Simulation summary

CuSn2As3 [Cc] | PET-MAD-S 1.6 (machine-learned potential) | unit cell volume (Z = 4): 615.6 Å³
WRu$_2$Ag [Fm$\bar{3}$m] | PET-MAD-S 1.6 (machine-learned potential) | unit cell volume (16 atoms): 235.0 Å³
LaAgAs [P4/nmm] | r²SCAN | unit cell volume: 454.9 Å³ | number of formula units Z: 6 | volume per atom: 25.27 Å³
MgHf$_3$Ti$_2$Ni$_6$ [Immm] | r²SCAN | unit cell volume: 353.6 Å³ | number of atoms in the cell: 24
ringwoodite (Mg$_2$SiO$_4$) | r²SCAN | unit cell volume: 523.6 Å³ | number of formula units Z: 8
Sc$_2$InTe$_4$ [Cmcm] | r2SCAN+rVV10 | unit cell volume: 822.6 Å³ | number of atoms in the cell: 28
In$_4$AlAs$_4$Sb [R3m] | rev-vdW-DF2 | unit cell volume (hexagonal axes, 30 atoms): 891.4 Å³
Ni2AuGa2 [P4/mbm] | r²SCAN | unit cell volume (10 atoms): 133.4 Å³ | volume per atom: 13.34 Å³
La$_4$Hf$_3$O$_{12}$ [R$\bar{3}$] | MACE-MPA-0 (machine-learned potential) | unit cell volume (hexagonal axes, Z = 3): 785.5 Å³
MnCo3C [Pm-3m] | r²SCAN | unit cell volume: 52.70 Å³ | number of formula units Z: 1 | volume per atom: 10.54 Å³
KHCl$_2$ [R$\bar{3}$m] | r2SCAN+rVV10 | unit cell volume (hexagonal axes): 358.1 Å³ | number of formula units Z: 3
W$_2$SSe$_3$ [P2$_1$/m] | PET-OMat-S+D3(BJ) (machine-learned potential) | unit cell volume: 233.3 Å³ | number of formula units Z: 2